Simulation summary

With AM05, we obtain for PdAg (space group Pmmn, #59) a cell volume of 61.97 Å³ and a number of formula units Z of 2. Calculations on CoNiAl (space group P3m1, #156) with DFT (PBEsol) yield a cell volume V (Z = 2) of 70.61 Å³ and a volume per atom of 11.77 Å³. With DFT (PBEsol), we obtain for K₆AsBi (space group P-6m2, #187) a cell volume of 319.3 Å³ and a number of formula units Z of 1. With r2SCAN meta-GGA, we obtain for Mg4PbBi (space group P4/mmm) a unit-cell volume (6 atoms) of 167.9 Å³ and a volume per atom of 27.99 Å³. With r2SCAN meta-GGA, we obtain for Pu₂Ni₂Sn (space group P4/mbm, #127) (remark: not the ground state) a cell volume V of 200.6 Å³ and a number of atoms in the cell of 10. Calculations on SnGeS2 (space group Cm) with DFT (PBEsol) yield a cell volume V of 174.0 Å³ and a number of formula units Z of 2. With r²SCAN+U, we obtain for Mo₂O₅ (space group Pnna, #52) a volume of the unit cell (Z = 8) of 1094 Å³ and a volume per atom of 19.53 Å³. With PET-MAD-S 1.6 (machine-learned potential), we obtain for WMoP3N (space group Cm) a conventional cell volume (Z = 2) of 161.6 Å³.